DFT results

formula	space group	theory	remark	result
SbAsTe₃	C2/m, monoclinic	r2SCAN+rVV10	-	conventional cell volume (20 atoms) 621.4 Å³
BaHfN₂	P4/nmm, tetragonal	r2SCAN+rVV10	-	conventional cell volume 141.8 Å³; number of atoms in the cell 8; volume per atom 17.72 Å³
diarsenic tetraiodide (As₂I₄)	P1̄, triclinic	r2SCAN+D4	-	conventional cell volume 236.2 Å³; number of atoms in the cell 6
B1 magnesia	-	PET-MAD-S 1.6 (machine-learned potential)	-	conventional cell volume (Z = 4) 74.23 Å³; volume per atom 9.279 Å³
Pb₃Hg₅Se₈	P3m1, trigonal	r2SCAN	-	conventional cell volume 528.5 Å³; number of atoms in the cell 16
Mn₂Fe₃Al₄	P3̄m1, trigonal	r2SCAN	-	conventional cell volume (9 atoms) 117.7 Å³
scandium antimonide (ScSb)	P2₁3, cubic	rev-vdW-DF2	-	conventional cell volume 187.2 Å³; number of atoms in the cell 8
C₁₂H₃₄B₁₂N₄	P1̄, triclinic	r2SCAN+rVV10	-	conventional cell volume (62 atoms) 507.8 Å³
InSn₂Br₅	I4/mcm, tetragonal	optB86b-vdW	-	conventional cell volume (Z = 4) 964.5 Å³
Al₄AsPS₃	P6̄m2, hexagonal	PBE	-	conventional cell volume 177.2 Å³; number of formula units Z 1
CaCo₂SnO₆	R32, rhombohedral	MACE-MPA-0 (machine-learned potential)	-	conventional cell volume (hexagonal axes, 30 atoms) 319.7 Å³
Fr₂LuAgI₂Br₄	I4/mmm, tetragonal	OFR2	-	conventional cell volume 728.1 Å³; number of atoms in the cell 20; volume per atom 36.41 Å³
Tl₂Pt₃S₄	Fmmm, orthorhombic	r2SCAN+rVV10	-	conventional cell volume (36 atoms) 801.4 Å³
La₂ZnHgHf₂As₆	Pm, monoclinic	HSE03	-	conventional cell volume 280.1 Å³; number of atoms in the cell 12
DyAgTe₂	P4̄2₁m, tetragonal	HSEsol	-	conventional cell volume 227.8 Å³; number of atoms in the cell 8
Ti₆HfV₂In₃	Cmmm, orthorhombic	PET-OMat-S (machine-learned potential)	-	conventional cell volume (24 atoms) 435.6 Å³; volume per atom 18.15 Å³
Pt10PbSi	Pmmm	r2SCAN+rVV10	-	conventional cell volume (Z = 1) 185.9 Å³; volume per atom 15.49 Å³
CsBi(CO₃)₂	P1̄, triclinic	rev-vdW-DF2	-	conventional cell volume 590.8 Å³; number of atoms in the cell 40
ZrV2O7	Pa-3	r2SCAN	-	conventional cell volume 708.4 Å³; number of formula units Z 4
BaSrAlNbO₆	F4̄3m, cubic	r2SCAN	-	conventional cell volume (40 atoms) 490.3 Å³
CsMgAuS₂	Cmme, orthorhombic	PET-OMat-S (machine-learned potential)	-	conventional cell volume 568.0 Å³; number of formula units Z 4
AuC6	P6/mmm	r2SCAN+SOC	doubtful: it relaxed to a cell whose proportions differ from the given one's by over 8%	conventional cell volume 94.66 Å³; number of atoms in the cell 7
KLaSn₂O₆	P4/mmm, tetragonal	MACE-MPA-0 (machine-learned potential)	-	conventional cell volume (10 atoms) 138.2 Å³; volume per atom 13.82 Å³
zinc-blende aluminium phosphide	F4̄3m, cubic	RPBE+D4	-	conventional cell volume (8 atoms) 159.4 Å³; volume per atom 19.92 Å³